First-principles data

formula  symmetry  theory  remark  result
AuRbF₄  I4/mcm, #140  HSE  -  net moment 0.00 μB/formula unit
Sn₄Mg₄Cu₁₁SbTe₂₀  I4̄2m, #121  r2SCAN+rVV10  -  magnetic moment 0.00 μB/formula unit
Pt₅Cr  P4/mmm, #123  vdW-DF2  another spin order may be lower  magnetic moment 1.03 μB per formula unit
MoVBr₆  R3̄, #148  LDA  another spin order may be lower  total magnetic moment 2.36 μB/formula unit
KRuO3  P21/c  vdW-DF  doubtful: the k-mesh, or the interpolation on it, may be too coarse  total spin moment per formula unit 0.2 μB
GeTa2Te6  P1  r2SCAN+rVV10  -  M_tot 0.00 μB per formula unit
Ir₃Mn  P2/m, #10  GGA-PBEsol  -  magnetic moment 0.00 μB per formula unit
TiCuO₃  P4/nmm, #129  r2SCAN+rVV10  -  net moment per formula unit 0.00 μB
BiNaF₆  R3̄, #148  HSEsol  -  total spin moment per formula unit 0.00 μB
NiRb₂F₄  I4/mmm, #139  r2SCAN+U  -  M_tot 0.00 μB per formula unit
K2NaV6O13  C2/m  PBE+U  -  total magnetic moment 0.00 μB/formula unit
HfMg₅Sc₄  P4/mmm, #123  r²SCAN  -  net moment 0.00 μB/formula unit
InCuRb₂Cl₆  Fmm2, #42  r2SCAN+rVV10  -  magnetic moment 0.00 μB per formula unit
InCdAsS  Pmn2₁, #31  r²SCAN  -  total spin moment 0.00 μB/formula unit
GaMnNi₂  I4/mmm, #139  GGA-PBEsol  -  total magnetic moment 4.03 μB/formula unit
NbMnFe4  P-6m2  GGA-PBEsol  another spin order may be lower  M_tot 8.22 μB per formula unit
Pt₂VSSe₅  P3m1, #156  r2SCAN+rVV10  another spin order may be lower  total spin moment per formula unit 1.26 μB
PdB2S4  I4/m  r2SCAN+rVV10  -  total spin moment 0.00 μB per formula unit
LaMoO3  Pnma  HSE  -  M_tot 0.00 μB per formula unit
cation-ordered orthorhombic TiZnN₂  -  r²SCAN  -  total magnetic moment 0.00 μB/formula unit
IrCoF₆  R3̄, #148  r²SCAN  other calculations of this phase find no net moment  total magnetic moment 4.0 μB per formula unit
Sc2RuAu  Fm-3m  r²SCAN  -  total magnetization per formula unit 0.00 Bohr magnetons
Mo₈Zr₇MnO₃₂  P1, #1  HSE  the magnetic order is undecided  total spin moment 9.00 μB/formula unit
FeMn₂Cr  Fm3̄m, #225  GGA-PBEsol  doubtful  total magnetic moment 3.95 μB per formula unit
ZnRb₄Sb₂  R3̄m, #166  GGA-PBE  -  total magnetization per formula unit 0.00 Bohr magnetons
SnPd₂AgSe₄  R3̄m, #166  r²SCAN  -  net magnetic moment 0.00 μB/formula unit
BeSe  Pmna  r2SCANh  -  total magnetic moment 0.00 μB per formula unit
LaPt2Al2  I4/mmm  r²SCAN  -  total spin moment 0.00 μB/formula unit
LiCsSO₄  P31c, #159  r2SCAN0  -  magnetic moment 0.00 μB per formula unit
Ta₃YN₆  R3, #146  r²SCAN  -  magnetic moment 0.00 μB/formula unit
NbMnBa₂O₆  I4/mmm, #139  r²SCAN  -  total magnetic moment per formula unit 0.00 μB
Fe₄MnBi₅O₁₅  P1, #1  r2SCAN+U  -  net moment 0.00 μB/formula unit